Simulation summary

r²SCAN+rVV10 gives C$_{27}$H$_{18}$Br$_2$ in C2 an energy above hull (E$_{hull}$) of 206 meV atom⁻¹, a cohesion energy of 5.31 eV per atom and a mass per unit volume of 1.56 g/cm3.

AMSET without the carriers' screening of phonons (r²SCAN's bands fitted to HSE06's, with spin-orbit coupling) gives Cd4TeSe3 in Pmm2 an AMSET hole drift mobility at T = 600 K of 14 cm² V⁻¹ s⁻¹, a maximum p-type power factor at 600 K from AMSET of 5.8 μW/(cm K²), an AMSET thermopower at 600 K for 10¹⁹ cm⁻³ hole doping of 368 μV/K, a ZT_max (p-type, T = 600 K, κ$_{ph}$ assumed) of 0.28, a hole mobility μ$_h$ at 600 K along the second-highest-mobility axis (AMSET) of 8 cm² V⁻¹ s⁻¹ and a hole POP scattering rate at 600 K (undoped crystal) of 187.5 per ps.

r2SCAN gives UPH in P-6m2 a net magnetization of 0.49 T and a spin polarisation at the Fermi level of 85 %.

r²SCAN+rVV10 gives C$_{11}$H$_{11}$Br$_2$N$_2$Sb in P2$_1$/m a C44 of 4.0 GPa, a C55 of 5.9 GPa, a C66 of 9.6 GPa, a C15 of -4.8 GPa, a C25 of 1.0 GPa and a C35 of -3.5 GPa.

r2SCAN gives CsC6 in P63/mmc a bulk elastic modulus of 115 GPa.

r2SCAN gives an iron substitutional on manganese (Fe$_{Mn}$) in manganese selenide in I-4m2 (1 in 16) a substitutional energy of 1.41 eV.

r²SCAN+rVV10 gives Na$_2$SnBi$_3$ in Pmn2$_1$ a bulk elastic modulus of 26 GPa.

r²SCAN with HSE06 band edges predicts that a tantalum antisite on the niobium site (Ta$_{Nb}$) in Li$_8$TaNb$_7$O$_{24}$ in R3 (site 9b at 0.0 0.5 0.28) (remark: further charges may be stable; Its formation energy is below zero at every Fermi level, so either the crystal takes up this defect in bulk, or a competing phase that would limit it isn't listed) has a transition level (0/4+) above E$_v$ of 0.87 eV and a transition level (0/4+) below E$_c$ of 4.17 eV.

r2SCAN gives Y$_5$RuAg$_2$ in Pbam a g(E$_F$) of 0.81 per eV per atom.

r²SCAN shifted to the HSE06 gap predicts that CaYb2O4 in Pnma has a refractive index along the a axis at 589 nm of 1.86, a refractive index for 589 nm light polarised parallel to the b-axis of 1.89 and a refractive index along the c axis at 589 nm of 1.89.

HSE06 gives VIr3 in Pm-3m (+1.5% uniaxial strain along [001]) a calculated E$_g$ of 0.00 eV.

r2SCAN predicts that the dilute limit of Sb doping in ordered TiGe$_{0.5}$Si$_{1.5}$ in C222$_1$ (remark: it replaces Ge; with a chemical potential of 0.0 eV for the replaced atom) has a solution energy relative to the elemental solute of 0.72 eV.

r2SCAN predicts that orthorhombic calcium metaplumbate has a V$_{zz}$(Ca) of -3.26 ×10²¹ V/m², an EFG asymmetry parameter η at the Ca site of 0.57, an abs(C$_Q$) for Ca of 3.22 MHz, a highest ν$_{NQR}$(Ca) of 0.665 MHz, a V$_{zz}$(Pb) of 6.47 ×10²¹ V/m² and an EFG asymmetry parameter η at the Pb site of 0.49.

HSE06 predicts that amorphous silicon magnesium oxide (Si$_{0.64}$Mg$_{0.36}$O$_{1.64}$) (remark: a learned potential made the glass) has a calculated E$_g$ including tail states of 5.631 eV.

PBEsol predicts that Mg$_5$Y in Cmmm (+1.2% shear strain between [001] and [100]) has a wavenumber of the lowest-lying optical phonon at the Brillouin zone centre (negative if imaginary) of 140.2 1/cm.

r2SCAN gives Nb$_8$Sn$_2$Ge in C2/m a Nb 4d contribution to N(E$_F$) in states per eV per Nb atom of 0.80, a Sn 5s contribution to N(E$_F$) in states per eV per Sn atom of 0.028, a Sn 5p contribution to N(E$_F$) in states per eV per Sn atom of 0.12, a Ge 4s contribution to N(E$_F$) in states per eV per Ge atom of 0.018 and a Ge 4p contribution to N(E$_F$) in states per eV per Ge atom of 0.11.

r²SCAN+rVV10 gives Fm-3m Ir(111) on P63/mmc WS2(0001) (remark: this method failed a lab check: work of separation) a work of interfacial separation of 1.12 J/m².

G₀W₀@r²SCAN (with r²SCAN's spin-orbit coupling added) gives AgAu$_2$Al$_3$O$_6$ in C2/m a calculated G0W0+SOC direct band gap of 2.38 eV and a calculated difference between the direct and fundamental band gaps (G0W0+SOC) of 0.10 eV.

r²SCAN+U gives nickel tantalate in P321 (at 600 K) a lattice thermal conductivity of 3.9 W/(m·K), a lattice contribution to thermal conductivity in the isotopically pure limit of 3.9 W/(m·K), a κ$_{lat}$ (grain size 100 nm) of 2.9 W/(m·K), a thermal diffusivity α (lattice only) of 1.1 mm²/s, a volumetric heat capacity at constant volume of 3.48 MJ/(m³ K) and an anharmonic linewidth/frequency (heat-capacity-weighted, %) of 4.1.

PBEsol gives Fe3AlGe2 in P6/mmm an enthalpy of formation of -0.23 eV per atom.

LDA predicts that Sn$_4$Zn$_4$Te$_7$Se in Cm (remark: doubtful: it includes the strain energy of another functional's geometry) has an enthalpy of formation of -0.18 eV per atom.

PBEsol predicts that a silicon substitutional on germanium (Si$_{Ge}$) in Ba$_2$Mg$_6$Ge$_3$ in P31m (1 in 9) has a N(E) within ~0.4 eV of E$_F$ of 0.394 states/eV per atom.

r2SCAN predicts that a neutral niobium antisite on the aluminum site (Nb$_{Al}$) in Hf$_2$NbAl in P4/mmm (32-atom cell, from the pure elements) has a ΔE$_f$ of 1.66 eV.

r²SCAN+rVV10 predicts that C$_{17}$H$_{14}$BrMnN$_2$O$_4$S in P-1 has an electron occupation of the 4p subshell per bromine atom of 5.5 and a mean energy of the filled bromine 4p states measured from the valence band edge of -1.43 eV.